Compound & Space group & System & Functional & Remark & Calculated band-gap energy [eV] & measured \\
\hline
C10H8CuN10 & P21/c & - & DFT-HSE06 & - & 3.6 & - \\
CePuP2 & R-3m & - & DFT-HSE06 & - & 0.0 & - \\
Te2SeSO8 & Cm & - & BLYP & - & 3.1 & - \\
Tl4CeSe4 & C2/m & - & DFT-HSE06 & - & 1.2 & - \\
InGaNSb & Pmn21 & (100)-oriented surface, 11.5 Å film & DFT-HSE06 & - & 0.7 & - \\
Zr2CuAsP & P3m1 & 4 + 4 superlattice & DFT-HSE06 & - & 0.0 & - \\
La2BiNiO6 & P21/c & - & DFT-HSE06 & - & 0.4 & - \\
InGaO3 & Pna21 & - & DFT (LDA) & - & 2.0 & InGaO3 (β-Ga2O3 type, C2/m): band gap 3.3 eV (approximate) \\
MgLaNi2Sn2 & P-3m1 & - & MVS & - & 0.0 & - \\
Ni2GaO2(BO3) ludwigite & - & - & r²SCAN+U & - & 3.6 & - \\
NiFe(BO3)2 & R-3 & - & DFT-HSE06 & - & 0.0 & - \\
Ba4Bi2Se & I4/mmm & - & DFT (LDA) & doubtful: the gap is so narrow that the bands may be crossed or inverted & 0.1 & - \\
Rb2MgI3Cl & Immm & - & DFT-HSE06 & - & 4.2 & - \\
LiLaSi & P-62m & - & DFT-HSE06 & - & 0.0 & - \\
Sr5AgIn4 & P4/mmm & - & DFT-r2SCAN & - & 0.0 & - \\
InGa3P3As & R3m & - & DFT-r2SCAN & - & 1.2 & - \\
ordered MgTe0.75S0.25 & Pmn21 & - & DFT-HSE06 & - & 3.3 & - \\
Cd3Mg3S2Se4 & P3m1 & -3% uniaxial strain along [11-20] & mTASK & - & 3.0 & - \\
Ca2Cu3O5 & Cmmm & - & DFT-HSE06 & - & 2.8 & - \\
CsLiTiBr6 & P312 & - & r²SCAN+rVV10 & - & 2.0 & - \\
SrLaAgTeSe2 & Cmcm & - & r²SCAN+rVV10 & - & 1.6 & - \\
ZnBeTe2 & Cmmm & - & DD-r²SCANH with spin-orbit coupling & - & 2.2 & - \\
CdGaAsSe & R3m & - & HLE16 & - & 0.7 & - \\
Cs3KZn2H8 & P-3m1 & - & DFT-HSE06 & - & 4.7 & - \\